DFT results

Within r²SCAN+U, NiAu2InO6 [C2/c] is found to have a shear modulus of 60.2 GPa, a Young's modulus of 158 GPa, a Poisson ratio of 0.32, a density of 9.29 g/cm³, a hydrostatic bulk modulus of 124 GPa and a universal anisotropy index of 3.2. InBa<sub>2</sub>O<sub>3</sub>I [P4/nmm, tetragonal] was studied in r²SCAN+rVV10, where its free path beyond which half of the heat is carried at 300 K by the Boltzmann equation in r2SCAN equals 16.3 nm, its mean lattice thermal conductivity with one isotope of each element at 300 K by the Boltzmann equation in r2SCAN equals 1.81 W/(m K), its share of the heat-carrying phonons' scattering that is by four-phonon collisions at 300 K by the Boltzmann equation in r2SCAN equals 16.3 % and its lattice thermal conductivity in its best direction at 300 K by the Boltzmann equation in r2SCAN equals 2.42 W/(m K).